Calculated properties

r2SCAN+D3(BJ) predicts that Sn3MgO4 [No. 99] (at 1 GPa) has an electron effective mass m* of 0.42 m_0.